Computed values

compound  symmetry  method  remark  result
orthorhombic Pt3NiSi4 (platinum nickel silicide)  Cmc21, no. 36  PBEsol  -  volume of the conventional unit cell 453.6 Å³; number of atoms in the cell 32
orthorhombic Nb3ZnN (niobium zinc nitride)  Cmcm, no. 63  r²SCAN  -  conventional cell volume 288.8 Å³; number of formula units Z 4
monoclinic Eu2BiNbO6 (europium bismuth niobium oxide)  C2/m, no. 12  r²SCAN  -  volume of the conventional unit cell 291.8 Å³; number of atoms in the cell 20
tetragonal LaMnAs2 (lanthanum manganese arsenide)  P4/nmm, no. 129  r²SCAN  -  volume of the unit cell 176.4 Å³; number of atoms in the cell 8; volume per atom 22.05 Å³
Y2Ga2AlInN6  P1  r2SCAN+D3(BJ)-ATM  -  volume of the conventional unit cell 163.8 Å³; number of atoms in the cell 12
monoclinic Cs3CoO5  C2/m, no. 12  r2SCAN+U  -  conventional cell volume 808.2 Å³; number of formula units Z 4
orthorhombic Mn-Pt compound MnPt5  Amm2, no. 38  PBEsol  -  conventional cell volume 177.5 Å³; number of atoms in the cell 12; volume per atom 14.79 Å³
rhombohedral MgBe3SeTe3  R3m, no. 160  GFN1-xTB (tight binding)  -  unit-cell volume (hexagonal axes) 522.9 Å³; number of formula units Z 3; volume per atom 21.79 Å³
rhombohedral BaSrZr2O6 (barium strontium zirconium oxide)  R3m, no. 160  MACE-MPA-0+D3(BJ) (machine-learned potential)  -  unit cell volume (hexagonal axes, 30 atoms) 446.5 Å³; volume per atom 14.88 Å³
monoclinic Ge2Si  C2/m, no. 12  PBE  -  unit-cell volume (12 atoms) 272.0 Å³; volume per atom 22.67 Å³
D022 titanium trialuminide  -  PBE  -  unit cell volume (Z = 2) 127.5 Å³; volume per atom 15.94 Å³
orthorhombic AlIn3P2As2  Cmm2, no. 35  r²SCAN  -  unit cell volume 409.4 Å³; number of formula units Z 2
perovskite potassium copper trifluoride  I4/mcm, no. 140  SCAN  -  volume of the unit cell (20 atoms) 262.0 Å³
orthorhombic zinc tin trioxide (ZnSnO3)  Ibam, no. 72  MACE-MPA-0 (machine-learned potential)  -  volume of the unit cell 730.0 Å³; number of atoms in the cell 40
tetragonal AlIn2AsSb2  I-4m2, no. 119  PBEsol  -  volume of the conventional unit cell 367.6 Å³; number of formula units Z 2; volume per atom 30.64 Å³
orthorhombic magnesium germanium nitride  -  r²SCAN  -  unit cell volume 187.7 Å³; number of atoms in the cell 16
tetragonal InB2As3  I-4m2, no. 119  PET-OMAD-S (machine-learned potential)  -  conventional cell volume (12 atoms) 211.7 Å³
hexagonal Hf-Pd-Ga compound HfPdGa  P-6m2, no. 187  PET-OMAD-S (machine-learned potential)  -  unit cell volume 49.96 Å³; number of atoms in the cell 3
hexagonal Ti-Cu compound TiCu  P-6m2, no. 187  EAM (force field)  doubtful: it relaxed to a cell whose proportions differ from the given one's by over 8%  unit cell volume (2 atoms) 30.13 Å³; volume per atom 15.06 Å³
SrCu2Al  P63/mmc  r2SCAN+D3(BJ)-ATM  -  conventional cell volume (8 atoms) 166.5 Å³; volume per atom 20.81 Å³
orthorhombic Ga3InN3Sb  Pmm2, no. 25  PET-OMat-S (machine-learned potential)  -  unit cell volume 128.1 Å³; number of atoms in the cell 8; volume per atom 16.01 Å³
trigonal Ir-Co compound IrCo2  P-3m1, no. 164  SevenNet-l3i5 (machine-learned potential)  -  unit cell volume (Z = 2) 74.28 Å³
B2 TiCo  -  MACE-MPA-0 (machine-learned potential)  -  volume of the conventional unit cell 26.54 Å³; number of formula units Z 1
monoclinic ordered Zn0.5Hg0.5Se  Cm, no. 8  PBEsol  -  volume of the unit cell 406.9 Å³; number of atoms in the cell 16; volume per atom 25.43 Å³